DFT results

Crystal	Symmetry	Case	Theory	Lattice thermal conductivity [W/m·K]	Lattice thermal conductivity without isotope scattering [W/m·K]	Lattice thermal conductivity at a grain size of 100 nm [W/m·K]	Lattice thermal diffusivity (D_lat) [mm²/s]	ρc_v [MJ/(m³ K)]	Heat-capacity-weighted anharmonic phonon linewidth as a percentage of frequency
CaCTeO5	Pbca, orthorhombic	T = 300 K	r2SCAN	1.7	1.8	1.5	0.79	2.22	2.6